r²SCAN gives CsHf3N4 (No. 187) (remark: the magnetic order is undecided) a magnetic moment of 0.83 μB/formula unit.
PBEsol gives MgSeO3·3H2O (P213) a total magnetic moment of 0.00 μB/formula unit.
PBE gives PdAlSi (F-43m) a total spin moment per formula unit of 0.00 μB.
r²SCAN predicts that ZrAg2 (No. 63) has a total magnetic moment per formula unit of 0.00 μB.